DFT results

Within PET-OMAD-S (machine-learned potential), NaLiNb2O6 (R3) is found to have a cell volume V (hexagonal axes) of 341.7 Å³ and a number of formula units Z of 3.
TiTa3C (P2/m) was studied in r2SCAN, where its conventional cell volume equals 308.8 Å³ and its number of formula units Z equals 4.
Within r2SCAN, LaCrO4(OH) (P2_1/c) is found to have a unit cell volume (32 atoms) of 418.9 Å³ and a volume per atom of 13.09 Å³.
La3FeInS7 (P6_3) was studied in r2SCAN, where its unit-cell volume equals 568.8 Å³ and its number of atoms in the cell equals 24.
Pb3CdS4 (Pm-3m) was studied in PBEsol, where its unit cell volume equals 194.2 Å³, its number of formula units Z equals 1 and its volume per atom equals 24.28 Å³.
Within rev-vdW-DF2, LaIr3 (R-3m) is found to have a conventional cell volume (hexagonal axes) of 666.4 Å³ and a number of atoms in the cell of 36.
alpha-bismuth(I) bromide was studied in r2SCAN+rVV10, where its cell volume V (32 atoms) equals 1109 Å³ and its volume per atom equals 34.65 Å³.
iron diarsenide (FeAs2) (Pnnm) was studied in PBE, where its unit-cell volume (Z = 2) equals 92.23 Å³.
Within LDA, L10 NiFe is found to have a unit cell volume (Z = 1) of 20.64 Å³.
Within r2SCAN, Sc5SiSe4S (C2/m) is found to have a volume of the conventional unit cell (Z = 2) of 476.2 Å³.
Within PET-OMAD-S (machine-learned potential), HfZrGe2O8 (I-4) is found to have a cell volume (24 atoms) of 247.3 Å³.
In6P3As2Sb (Pmm2) was studied in GFN1-xTB (tight binding), where its unit cell volume (Z = 1) equals 338.5 Å³.